First-principles data

Ti2InB2 (P-6m2), face: (0 0 1)
functional: PET-OMat, on slabs that it relaxed and DFT didn't
Wulff-averaged surface energy from slabs optimized solely with a machine-learned force field: 1.72 J m⁻²
Wulff area fraction of the predominant crystal form, from slabs optimized solely with a machine-learned interatomic potential: 32 %
flatness of the Wulff construction from ML-relaxed slabs without DFT relaxation: 1.5
equilibrium morphology elongation from slabs optimized solely with a machine-learned force field: 1
sphericity of the equilibrium crystal shape (MLIP-only slab relaxation): 0.92
Wulff-shape A_{001}/A_total (MLFF-only slab relaxation): 32 %

SrPtSb-type AsBaPt
functional: PET-OMat, on slabs that it relaxed and DFT didn't
Wulff-averaged surface energy from slabs optimized solely with a machine-learned force field: 0.47 J m⁻²
Wulff area fraction of the predominant crystal form, from slabs optimized solely with a machine-learned interatomic potential: 96 %
flatness of the Wulff construction from ML-relaxed slabs without DFT relaxation: 1
equilibrium morphology elongation from slabs optimized solely with a machine-learned force field: 1
sphericity of the equilibrium crystal shape (MLIP-only slab relaxation): 0.90